Computed values

Crystal  Space group  System  Functional  Remark  Barrier to splitting gaseous CH4 in RPBE [eV]  Transition-state energy for splitting CH4 in RPBE [eV]  Energy of CH4's fragments side by side in RPBE [eV]
U5Ge4  P63/mcm  (10-10) surface  RPBE  on (10−10), next to U  1.122  1.12  0.59